orthorhombic Y3MgRhIr2Zn2 [Amm2] | r2SCAN meta-GGA | per-atom electron population of the occupied Zn(3d) states 10 | occupied Zn 3d band center relative to the Fermi level -7.25 eV
hexagonal Nd3CuSnS7(10-10) surface [P63], terminated by S over S and Nd | r2SCAN meta-GGA | outward relaxation of surface S atoms relative to the slab center -0.14 Å
tetragonal YScIn2N4 [P4/mmm] | DFT (PBEsol) | shear modulus (VRH average) 113.5 GPa | isotropic Young's modulus in the Voigt–Reuss–Hill (VRH) scheme 280.9 GPa | second-order elastic constant C11 319.6 GPa | second-order elastic constant C12 108.6 GPa | second-order elastic constant C13 111.8 GPa | second-order elastic constant C33 300.6 GPa
tetragonal Ti6MnCu [I4/mmm] | r2SCAN meta-GGA | bare plasma frequency ωpl 2.31 eV | √⟨v_F²⟩ 1.93 ×10⁵ m/s | ρ0λ product 20.1 ×10⁻¹⁶ Ω m² | ωp,min 1.90 eV | largest principal plasma frequency 2.49 eV | ρλ product along the best axis 17.5 ×10⁻¹⁶ Ω m²
CsZnTlF4 [I4mm], +1% uniaxial strain along [001] | DFT (PBEsol) | lowest zone-centre optic mode frequency (negative when imaginary) 32.01 cm⁻¹ | one-third of the trace of the high-frequency dielectric tensor 2.951 | static refractive index n(0) averaged over directions 1.718 | optical birefringence (extraordinary minus ordinary) -0.047
tetragonal Pd6PtCu2 [P42/mnm] | r2SCAN meta-GGA | computed band gap including spin-orbit coupling 0.00 eV
LaPdGeSi2 [I4mm] | r2SCAN meta-GGA | computed band gap 0.00 eV
orthorhombic RhGeTe [Pbca], Va_Te, defect formation energy minimized over growth conditions | r2SCAN with HSE06 band edges (remark: further charges may be stable) | E_f(q = +2, EF = E_VBM) 1.84 eV | E_f(q = +1, EF = E_VBM) 2.18 eV
monoclinic ordered ZnGa1.5In1.5 [C2/m] | vdW-DF2 | density of states within about 0.4 eV of the Fermi energy 0.396 states/eV per atom
α-pentalithium gallate | r2SCAN meta-GGA | computed band gap 4.62 eV
tetragonal OsOCl3 [P42/mnm] | r2SCAN+rVV10 | EFG tensor eigenvalue Vzz for O 4.60 ×10²¹ V/m² | O-site field-gradient asymmetry parameter 0.13 | magnitude of e²qQ/h at the O site 2.85 MHz | highest zero-field quadrupole resonance frequency of the O nuclei 0.851 MHz
crystalline AlRu/a-ZrO2, with 2 interfacial O atoms per nm² | r2SCAN meta-GGA (remark: a learned potential made the glass; this method failed its lab check) | eWF 4.226 eV